MgRh3Ga2 (P6/mmm) by r²SCAN -> formation energy -0.4 eV per atom
YScNi2Al4 (Amm2) by r²SCAN -> electrons per atom (filled shells, Al 3p) 2.4, band centre from the Fermi level (filled shells, Al 3p) -2.93 eV
B11 TiAg, at 600 K by r²SCAN -> cubic forces at classical thermal displacements percent of harmonic 22, four phonon percent of heat carrying phonons scattering 18, tunnelling percent of conductivity 3
LaNiPdAs2 (F222) by r²SCAN+rVV10 -> volume 18 Å³ per atom